Task: estimate the r2SCAN result for hexagonal NaAsO₃NH₃ [No. 173].
Answer: energy above hull (E_hull) 34 meV atom⁻¹, crystal binding energy relative to isolated atoms 3.80 eV/atom and D_calc 2.92 g/cm³

Q: What does r2SCAN+rVV10 give for triclinic C₁₃H₁₂Cl₃N₃Zn [No. 2]?
A: The energy above hull (E_hull) is 152 meV atom⁻¹, the crystal binding energy relative to isolated atoms is 4.90 eV/atom and the D_calc is 1.80 g/cm³.

When SrCu2(BO3)2 (I-42m) is measured, the density is 4.1 g/cm³ (tetragonal).
Q: What does r2SCAN give for tetragonal SrCu₂(BO₃)₂ [No. 121]?
A: The energy above hull (E_hull) is 35 meV atom⁻¹, the crystal binding energy relative to isolated atoms is 5.65 eV/atom and the D_calc is 4.08 g/cm³.

Task: estimate the r2SCAN result for monoclinic Li₂UV₂Se₆ [No. 12].
Answer: energy above hull (E_hull) 0.0 meV atom⁻¹, crystal binding energy relative to isolated atoms 4.31 eV/atom and D_calc 5.73 g/cm³

Task: estimate the r2SCAN+U result for SrV4O10 [Cm].
Answer: energy above hull (E_hull) 19 meV atom⁻¹ and D_calc 3.90 g/cm³

Task: estimate the r2SCAN result for cubic HfVIrAl [No. 216].
Answer: energy above hull (E_hull) 0.0 meV atom⁻¹, crystal binding energy relative to isolated atoms 6.28 eV/atom, D_calc 11.75 g/cm³ and ΔE_f with SOC -0.844 eV/atom

Task: estimate the r2SCAN result for rhombohedral Ce₅Am₂O₁₃ [No. 160] (remark: Three compounds that might be among its lowest competing phases, Ce3AmO6 (structure by analogy, space group P1, with 40 atoms in its primitive cell), Ce5Am3O12 (structure by analogy, space group I2_12_12_1, with 40 atoms in its primitive cell) and Ce5Am11O24 (structure by analogy, space group P1, with 40 atoms in its primitive cell), went uncalculated, so the energy above the hull may be too low).
Answer: energy above hull (E_hull) 13 meV atom⁻¹

Q: What does r2SCAN+U give for tetragonal Rb₂USCl₅ [No. 107]?
A: The energy above hull (E_hull) is 69 meV atom⁻¹ and the D_calc is 3.65 g/cm³.

Q: What does r2SCAN+rVV10 give for Ra2AmS6 [P42/nmc]?
A: The energy above hull (E_hull) is 17 meV atom⁻¹, the crystal binding energy relative to isolated atoms is 4.35 eV/atom, the D_calc is 6.04 g/cm³ and the ΔE_f with SOC is -1.659 eV/atom.

Task: estimate the r2SCAN+rVV10 result for Ga3ZrI7 [Cm].
Answer: energy above hull (E_hull) 82 meV atom⁻¹, crystal binding energy relative to isolated atoms 2.90 eV/atom, D_calc 4.73 g/cm³ and ΔE_f with SOC -0.590 eV/atom

In experiments on La3CuSnSe7 (P63), the density is 6.1208 g/cm³ (hexagonal, calculated from X-ray cell).
Task: estimate the r2SCAN+rVV10 result for La3CuSnSe7 [P63].
Answer: energy above hull (E_hull) 0.0 meV atom⁻¹, crystal binding energy relative to isolated atoms 4.92 eV/atom, D_calc 6.09 g/cm³ and ΔE_f with SOC -1.653 eV/atom

Task: estimate the r2SCAN+rVV10 result for C4H12Cl2CoN20 [P4nc].
Answer: energy above hull (E_hull) 201 meV atom⁻¹, crystal binding energy relative to isolated atoms 4.26 eV/atom and D_calc 2.09 g/cm³

Q: What does r2SCAN give for tetragonal Ba₂SrCu₂HgO₆ [No. 123]?
A: The energy above hull (E_hull) is 1 meV atom⁻¹, the crystal binding energy relative to isolated atoms is 4.46 eV/atom, the D_calc is 6.58 g/cm³ and the ΔE_f with SOC is -1.869 eV/atom.

Task: estimate the r2SCAN+rVV10 result for trigonal Bi₃SeI₇ [No. 156].
Answer: energy above hull (E_hull) 5 meV atom⁻¹, crystal binding energy relative to isolated atoms 2.37 eV/atom, D_calc 5.95 g/cm³ and ΔE_f with SOC -0.418 eV/atom

Q: What does r2SCAN+U give for K4SrPu3O12 [R-3]?
A: The energy above hull (E_hull) is 3 meV atom⁻¹ and the D_calc is 6.08 g/cm³.

Task: estimate the r2SCAN+U result for cubic NaBa₄U₃O₁₂ [No. 229].
Answer: energy above hull (E_hull) 0.0 meV atom⁻¹ and D_calc 7.26 g/cm³